DFT results

Within r2SCAN, a (11$\bar{2}$0)-oriented rhombohedral Ba$_4$IrO$_6$ surface (space group R$\bar{3}$c) (outermost layer 2 Ba, subsurface 2 O) is found to have a surface energy of 0.70 J/m2.
rhombohedral CdInAsS (space group R3m) was studied in GW (G₀W₀@r2SCAN), where its calculated least direct gap equals 1.02 eV, its quasiparticle weight at valence top equals 0.75, its quasiparticle weight at conduction bottom equals 0.78, its calculated band gap with spin-orbit coupling equals 0.91 eV and its calculated least direct gap with spin-orbit coupling equals 0.91 eV.
tetragonal Rb$_2$CuAuBr$_2$Cl$_4$ (space group I4/mmm) was studied in r2SCAN+rVV10, where its electron mass (in the ab plane) equals 0.17 m_e.
Within BLYP, monoclinic AlBr$_3$ (space group P2$_1$/c) (remark: it relaxed far from the starting structure) is found to have a calculated least direct gap of 4.58 eV.
Mg-site Li (Li$_\text{Mg}$) in orthorhombic Mg$_2$GaSbN$_4$ (space group Pmn2$_1$) was studied in r2SCAN with HSE06 band edges (remark: further charges may be stable), where its unpaired electrons (charge 0) equals 1 and its unpaired electrons (charge -1) equals 0.00.
Within r2SCAN, β-CoAl (sheared by +1.5% between the [001] and [110] axes) (remark: without LO-TO splitting) is found to have a top optical phonon of 359 cm-1.
Within r2SCAN, orthorhombic Pd$_6$PtGe (space group Cmmm) is found to have a states at the Fermi level per eV per atom of its element (Pd 4d) of 0.75, a states at the Fermi level per eV per atom of its element (Pt 5d) of 1.58, a states at the Fermi level per eV per atom of its element (Ge 4s) of 0.14 and a states at the Fermi level per eV per atom of its element (Ge 4p) of 0.22.
Within PBEsol+DMFT at 600 K with a fixed double counting, tetragonal Mn$_8$Co (space group I4/mmm) is found to have a magnetic ions' share of the states at the poorer edge of the gap by DMFT, taken as 0 if there is no gap or a wide band sets it of 0.00 %.